PtSn on top of InGaP2(001) by r2SCAN with HSE06 band edges (remark: this method failed its lab check) -> n-type Schottky barrier 0.95 eV, p-type Schottky barrier 0.78 eV
Sr3Fe2PtO9 [P-3m1] by r2SCAN+U -> d ln M/d ln V 0.46, B 157 GPa
Zr2CoAu3 [P4mm] by DFT-r2SCAN -> formation energy from the elements -0.52 eV/atom
Sr2PtCu [R3m] by r2SCAN+rVV10 -> ħω_p (intraband, unscreened) 4.03 eV, minimum unscreened plasma energy over polarizations 3.85 eV, plasmonic FOM (−Re ε/Im ε) at 633 nm 0.41, opaque-surface solar absorptance α_sol 46 %, light transmittance τ_v of a 10 nm layer 50 %
KNbO3 [P4mm], +1% uniaxial strain along [001] by SevenNet-l3i5 (machine-learned potential) -> frequency of the lowest Γ-point optical mode (negative values denote imaginary frequencies) -104.0 cm⁻¹
URuSb [P-62m] by DFT-r2SCAN -> Fermi-level density of states g(E_F) in the presence of SOC 0.70 per eV per atom
bromellite (BeO), boron substitutional on beryllium neighboring a lithium substitutional on beryllium by PBE0 (remark: some electrons of B_Be–Li_Be(-4) may be the host's own; B_Be–Li_Be(-4) may not be converged) -> binding energy for B(Be)′′′ + Li(Be)′ ⇌ (B(Be)–Li(Be))′′′′ (energy released on pairing) -1.40 eV
BiCdS2Cl [Pnma] by DFT-r2SCAN -> nearest-neighbour Bi–S distance 2.60 angstrom, nearest-neighbour Cd–S distance 2.60 angstrom, nearest-neighbour Cd–Cl distance 2.67 angstrom
CuZnSi4O10 [P4/ncc] by r2SCAN+U -> hull distance 66 meV atom⁻¹, mass density 3.54 g cm⁻³
Mg3Ga2Al [Ibam] by DFT-r2SCAN -> average volume per atom 19.6 Å^3/atom
ZrHf2TaN4 [P2/m] by DFT-PBEsol -> formation energy from the elements -1.69 eV/atom
SnGeTe2 [R3m] by strained cells' levels (r2SCAN, without spin-orbit coupling) -> hole deformation potential Ξ_h 2.9 eV
Hf4FeCu [P4/mmm] by DFT-r2SCAN (remark: metallic, and in good metals electrons carry most of the heat) -> K/G 2.28, speed of longitudinal sound waves 3.93 km/s, transverse acoustic velocity 2.07 km/s, mean acoustic wave velocity 2.31 km/s, Θ_D 262 K, minimum lattice thermal conductivity 0.65 W m⁻¹ K⁻¹
ZrAuZn [P63/mmc] by DFT-r2SCAN -> formation energy from the elements -0.54 eV/atom
ZrPt2S3Se3 [Cm] by HISS+SOC -> calculated band gap 1.64 eV
BaGdF5 [C2/c], evaluated at temperature T = 300 K by DFT-r2SCAN -> phonon frequency below which 50% of the heat is carried 50 cm⁻¹, phonon frequency below which 90% of the heat is carried 179 cm⁻¹
CaScGaS4 [Imma] by DFT-r2SCAN -> root-mean-square displacement of Ca along one axis at 298 K 0.096 angstrom, root-mean-square displacement of Sc along one axis at 298 K 0.091 angstrom, root-mean-square displacement of Ga along one axis at 298 K 0.086 angstrom, root-mean-square displacement of S along one axis at 298 K 0.091 angstrom
La3Ga5SnO14 [P321], interstitial hydrogen atom, under the most favorable growth conditions for the defect by r2SCAN with HSE06 band edges (remark: By its imaginary polar vibration the perfect crystal would distort at 0 K, and these numbers are for the undistorted form) -> ΔH_f (E_F = E_VBM + E_g/2) 0.39 eV
VSCl [C2/m] by r2SCAN+U+rVV10 -> mass density 3.25 g cm⁻³
Y2MgFeC [P4/mmm], (001) surface, ending in Y2C over MgFe by DFT-r2SCAN -> workfunction 2.89 eV
Ca7Pd3 [P63mc] by DFT-r2SCAN -> width of the photon-energy range with hyperbolic dispersion 0.00 eV, average interband ε₂ between 800 and 2500 nm 35
reidite (ZrSiO4) by DFT-r2SCAN -> effective mass of holes in the a–b plane 1.6 m0, hole effective mass along [001] 7.8 m0
TiSn3S4Te4 [C2], -0.75% biaxial strain in the (100) plane by PET-MAD-S 1.6 (machine-learned potential) -> average volume per atom 27.5 Å^3/atom
Co3MnO8 [P63mc] by r2SCAN+U -> root-mean-square displacement of Co along one axis at 0 K 0.033 angstrom, root-mean-square displacement of Mn along one axis at 0 K 0.035 angstrom, root-mean-square displacement of O along one axis at 0 K 0.049 angstrom